DFT results

Crystal  Space group  Theory  Result
CaAgO2  P4/mmm, no. 123  DFT-r2SCAN  cell volume 52.12 Å³; number of atoms in the cell 4
CdZn3S3Se  Pm, no. 6  Stillinger-Weber (force field)  volume of the unit cell 174.8 Å³; number of formula units Z 1
GeSi5C5Sn  Cm, no. 8  DFT-PBEsol  volume of the unit cell (Z = 2) 303.5 Å³
GaAl2Sb3  C222_1, no. 20  DFT-r2SCAN  cell volume 702.4 Å³; number of formula units Z 4
Ti3SnO8  R-3, no. 148  rigid-ion Morse (force field)  unit-cell volume (hexagonal axes) 367.3 Å³; number of atoms in the cell 36
PtNb2S6  C2/m, no. 12  r2SCAN+D3(BJ)  conventional cell volume 345.7 Å³; number of atoms in the cell 18; volume per atom 19.21 Å³
BaTaIrO6  P312, no. 149  SCAN+rVV10  unit-cell volume 138.1 Å³; number of atoms in the cell 9
CuCoIn2Se5  P1  r2SCAN+rVV10  volume of the conventional unit cell (72 atoms) 1701 Å³
Ag7Cu  C2/m  DFT-PBEsol  volume of the unit cell 256.6 Å³; number of atoms in the cell 16
1T-TiS2  P-3m1  rev-vdW-DF2  unit-cell volume (3 atoms) 55.97 Å³
HgTaS2  R-3m, no. 166  r2SCAN+D3  unit cell volume (hexagonal axes) 257.4 Å³; number of atoms in the cell 12
cotunnite-type SrH2  -  optB86b-vdW  conventional cell volume (12 atoms) 175.1 Å³
CaPtInGa  C2/m, no. 12  DFT-r2SCAN  unit cell volume 334.4 Å³; number of atoms in the cell 16
TlTe2  C2/m  DFT-r2SCAN  unit cell volume 421.3 Å³; number of formula units Z 4
VPt2Se4Te2  C2/m  rVV10  cell volume 428.0 Å³; number of formula units Z 2
K2MgCl4  I4/mmm, no. 139  optB88-vdW  volume of the unit cell 375.2 Å³; number of formula units Z 2; volume per atom 26.80 Å³
γ-CuTi-type TiAg  -  rev-vdW-DF2  cell volume V 68.04 Å³; number of formula units Z 2; volume per atom 17.01 Å³
rock-salt SnTe  Fm-3m  DFT (LDA)  conventional cell volume (8 atoms) 246.7 Å³; volume per atom 30.84 Å³
Cr4O11  P1, no. 1  DFT-r2SCAN  unit cell volume 237.4 Å³; number of atoms in the cell 15
Fe2MnAl  I4/mmm, no. 139  DFT-r2SCAN  unit cell volume 101.1 Å³; number of atoms in the cell 8; volume per atom 12.64 Å³
Sb2O2(CO3)  Cm, no. 8  r2SCAN+rVV10  cell volume V 225.4 Å³; number of atoms in the cell 16
Cd3Mg2Te5  I-4m2, no. 119  DFT-r2SCAN  unit-cell volume 693.1 Å³; number of formula units Z 2
Ge2SiC  R3m  WC  unit cell volume (hexagonal axes, 24 atoms) 392.4 Å³
ScW(BO3)2  R-3  DFT-r2SCAN  volume of the conventional unit cell (hexagonal axes, 30 atoms) 301.5 Å³; volume per atom 10.05 Å³
Zr3Ge4  Cmcm  MACE-MPA-0 (machine-learned potential)  volume of the unit cell (28 atoms) 525.3 Å³
ZrFeGe2  Pbam  DFT-r2SCAN  conventional cell volume (48 atoms) 762.2 Å³
MnNi  P4/mmm, no. 123  vdW-DF3-opt2  cell volume (Z = 1) 22.64 Å³
PbZnSSe  R3m, no. 160  DFT-PBEsol  volume of the conventional unit cell (hexagonal axes, Z = 3) 324.6 Å³
K2LaBiSe4  P2/m, no. 10  DFT-r2SCAN  unit-cell volume (8 atoms) 252.1 Å³
Y2TaNbO8  C2, no. 5  SevenNet-0 (machine-learned potential)  unit cell volume 305.0 Å³; number of formula units Z 2
Zn3Ga2N4  P6_3mc, no. 186  DFT-r2SCAN  volume of the conventional unit cell (Z = 2) 207.7 Å³
CuZnSb  F-43m, no. 216  DFT-r2SCAN  unit cell volume 221.9 Å³; number of formula units Z 4